{"formula": "Li5Te4I", "sg": "I4/mmm", "xc": "r2SCAN+rVV10", "volume of the conventional unit cell [Å³]": 476.6, "number of atoms in the cell": 20}
{"formula": "trigonal Ca₂YS₃", "sg": "P3̄m1", "xc": "DFT (r2SCAN)", "volume of the conventional unit cell [Å³]": 133.3, "number of atoms in the cell": 6}
{"formula": "trigonal Pb₃SSe₂", "sg": "P3̄m1", "xc": "DFT (PBEsol)", "volume of the conventional unit cell (6 atoms) [Å³]": 164.8, "volume per atom [Å³]": 27.47}
{"formula": "orthorhombic germanium diselenide", "sg": "Ibam", "xc": "vdW-DF-cx", "volume of the conventional unit cell [Å³]": 349.4, "number of formula units Z": 4, "volume per atom [Å³]": 29.12}
{"formula": "orthorhombic Ag₅Zn₃", "sg": "Cmmm", "xc": "MACE-MPA-0 (machine-learned potential)", "volume of the conventional unit cell (Z = 2) [Å³]": 266.8}
{"formula": "tetragonal Yb₃GdCu₈", "sg": "P4̄m2", "xc": "MACE-MPA-0 (machine-learned potential)", "volume of the conventional unit cell [Å³]": 202.3, "number of formula units Z": 1}
{"formula": "Ni8OSe15", "sg": "P1", "xc": "DFT (r2SCAN)", "volume of the conventional unit cell (24 atoms) [Å³]": 436.1}
{"formula": "MoF5", "sg": "C2/m", "xc": "DFT (r2SCAN)", "volume of the conventional unit cell [Å³]": 700.3, "number of formula units Z": 8}
{"formula": "NaAgZn4Sc2O8", "sg": "P63/mmc", "xc": "DFT (r2SCAN)", "volume of the conventional unit cell [Å³]": 392.3, "number of atoms in the cell": 32}
{"formula": "Ag3CuF6", "sg": "P-31c", "xc": "r2SCAN+rVV10", "volume of the conventional unit cell (20 atoms) [Å³]": 277.8}
{"formula": "CsNaPo", "sg": "P4/nmm", "xc": "rSCAN", "volume of the conventional unit cell [Å³]": 261.4, "number of formula units Z": 2}
{"formula": "monoclinic Pb₄HgS₄Se", "sg": "Cm", "xc": "DFT (PBE)", "volume of the conventional unit cell (Z = 2) [Å³]": 550.4}
{"formula": "tetragonal SrCaHf₂O₆", "sg": "I4̄2m", "xc": "DFT (PBE)", "volume of the conventional unit cell [Å³]": 270.1, "number of formula units Z": 2, "volume per atom [Å³]": 13.50}
{"formula": "orthorhombic TiNiSi₂", "sg": "Pmn2₁", "xc": "SevenNet-l3i5 (machine-learned potential)", "volume of the conventional unit cell (Z = 2) [Å³]": 106.2}
{"formula": "rhombohedral Ba₃Er₄O₉", "sg": "R32", "xc": "DFT (r2SCAN)", "volume of the conventional unit cell (hexagonal axes, Z = 3) [Å³]": 794.4}
{"formula": "monoclinic CdHg₂Se₃", "sg": "Cm", "xc": "Stillinger-Weber (force field)", "volume of the conventional unit cell (Z = 4) [Å³]": 671.9, "volume per atom [Å³]": 28.00}
{"formula": "orthorhombic Be₂SiS₂Br₄", "sg": "Fdd2", "xc": "DFT (r2SCAN)", "volume of the conventional unit cell [Å³]": 1720, "number of atoms in the cell": 72, "volume per atom [Å³]": 23.89}
{"formula": "tetragonal Be₃GeP₂Te₂", "sg": "P4̄m2", "xc": "r2SCAN+rVV10", "volume of the conventional unit cell [Å³]": 157.4, "number of atoms in the cell": 8, "volume per atom [Å³]": 19.68}
{"formula": "orthorhombic Yb₂Th₈Co₅Ni₃", "sg": "Pmm2", "xc": "r2SCAN+rVV10", "volume of the conventional unit cell (Z = 1) [Å³]": 391.1}
{"formula": "Cd3ZnTe4", "sg": "P3m1", "xc": "PET-OMat-S (machine-learned potential)", "volume of the conventional unit cell (8 atoms) [Å³]": 277.1}
{"formula": "tetragonal TiNi₆Ga", "sg": "P4/mmm", "xc": "DFT (PBEsol)", "volume of the conventional unit cell (Z = 1) [Å³]": 88.80}
{"formula": "tetragonal IrAuSn₄", "sg": "P4/mmm", "xc": "DFT (PBEsol)", "volume of the conventional unit cell (6 atoms) [Å³]": 137.1}
{"formula": "cubic lithium iodide", "sg": "Fm3̄m", "xc": "r2SCAN+rVV10, at 300 K with vibrations", "volume of the conventional unit cell [Å³]": 222.7, "number of atoms in the cell": 8, "volume per atom [Å³]": 27.84}
{"formula": "rock-salt KCl", "sg": "Fm-3m", "xc": "PBE+D3(BJ)-ATM", "volume of the conventional unit cell [Å³]": 247.1, "number of formula units Z": 4, "volume per atom [Å³]": 30.89}
{"formula": "hexagonal Cd₂TaAlB₈", "sg": "P6/mmm", "xc": "r2SCAN+SOC", "volume of the conventional unit cell (Z = 1) [Å³]": 121.6}
{"formula": "monoclinic Sc₂Pd₃Au₄", "sg": "C2/m", "xc": "DFT (LDA)", "volume of the conventional unit cell (Z = 2) [Å³]": 287.3}
{"formula": "trigonal zinc oxide", "sg": "P3m1", "xc": "rev-vdW-DF2", "volume of the conventional unit cell [Å³]": 120.5, "number of atoms in the cell": 10}
{"formula": "monoclinic AgCu₄As₃S₄", "sg": "Pm", "xc": "DFT (PBE)", "volume of the conventional unit cell [Å³]": 242.7, "number of atoms in the cell": 12, "volume per atom [Å³]": 20.23}
{"formula": "monoclinic Pd₂Al", "sg": "C2/m", "xc": "DFT (r2SCAN)", "volume of the conventional unit cell [Å³]": 175.9, "number of formula units Z": 4}
{"formula": "triclinic C₂₀H₂₂Cl₂CuN₂O₂", "sg": "P1̄", "xc": "r2SCAN+rVV10", "volume of the conventional unit cell [Å³]": 453.7, "number of formula units Z": 1}
{"formula": "orthorhombic Y₁₁Rh₄In₉", "sg": "Cmmm", "xc": "DFT (r2SCAN)", "volume of the conventional unit cell [Å³]": 1165, "number of formula units Z": 2}
{"formula": "tetragonal Ba₆Ga₂O₈(O₂)", "sg": "I4/m", "xc": "DFT (r2SCAN)", "volume of the conventional unit cell (Z = 2) [Å³]": 644.4}